Computed values

PrNiSb2 [P4/nmm] / r2SCAN / states at the Fermi level: 0.57 per eV per atom
YZr3N4 [Cmmm], spin-orbit: if heavy / r2SCAN with the coupling to phonons / Sommerfeld coefficient γ in r2SCAN, with any correction for spin-orbit coupling: 8.88 mJ/(mol K²)
Ga8BiAs6N [F-43m] / r2SCAN / calculated band gap: 0.00 eV
rocksalt CaSe [Fm-3m] / AM05 / volume: 25.5 Å³/atom
CrSn(PO4)2 [P2_1/m] / r2SCAN+U / highest phonon frequency: 1272 cm-1 / highest longitudinal phonon frequency at gamma: 1269 cm-1 / mean phonon frequency: 486 cm-1 / Debye temperature of the mean phonon frequency: 932 K / widest phonon gap: 180 cm-1 / zero point energy: 90.4 meV/atom
Pbcn MgNb2O6(100) on Cmcm Ta3N5(001), fit 2 / r2SCAN+rVV10 / work of separation: 1.86 J/m² / shortest distance across: 2.03 Å / interface dipole: -1.19 eV
Ca2LaAg9 [R-3m] / r2SCAN / shear modulus: 21.6 GPa / Young's modulus: 59.0 GPa / Poisson ratio: 0.36 / density: 7.66 g/cm³ / hydrostatic bulk modulus: 71.5 GPa / universal anisotropy index: 0.30
Ca2Zr3O8 [C2/m], Ca on Zr's site, site 2a at 0 0 0, in the growth that favours it most / r2SCAN with HSE06 band edges (remark: further charges may be stable) / formation energy with Fermi level at valence band top (charge 0): 3.94 eV / formation energy with Fermi level at valence band top (charge -1): 4.92 eV / formation energy with Fermi level at valence band top (charge -2): 6.32 eV